Simulation summary

ensemble Monte Carlo (on r²SCAN's valleys corrected by HSE06) run on chalcopyrite SnMgAs2 (#122) finished: fall of the electrons' velocity between the field of its maximum and twice that field at 600 K = 33 %, maximum drift velocity of electrons at 600 K = 1.16 10⁷ cm/s, field at which electrons reach 90% of their maximum velocity at 600 K = 8.3 kV/cm, electron mobility along the field by Monte Carlo at 600 K = 1500 cm²/(V s), field at the electrons' peak velocity at 600 K = 12 kV/cm, mean energy of electrons at 100 kV/cm and 600 K = 0.656 eV